Simulation summary

K6O2ClBr (Cmmm) by WC (remark: doubtful: it includes the strain energy of another functional's geometry) → enthalpy of formation -1.6 eV/atom
In2Sb (P6_3/mmc) by r2SCAN meta-GGA → enthalpy of formation 0.0 eV/atom
Al4C2SeS (P3m1) by rev-vdW-DF2 → enthalpy of formation -0.6 eV/atom
DyNbO4 (I4_1/a) by r2SCAN meta-GGA → enthalpy of formation -3.5 eV/atom
Nb2PtSe2S4 (C2/m) by r²SCAN+rVV10 → enthalpy of formation -0.9 eV/atom
RbNaPuCl6 (P-31c) by r²SCAN+rVV10 → enthalpy of formation -2.2 eV/atom
ZrSn2S4Se2 (Cm) by SCAN (remark: doubtful: it includes the strain energy of another functional's geometry) → enthalpy of formation -0.8 eV/atom
Mn3AgAsTe2 (Imm2) by r²SCAN+rVV10 → enthalpy of formation -0.4 eV/atom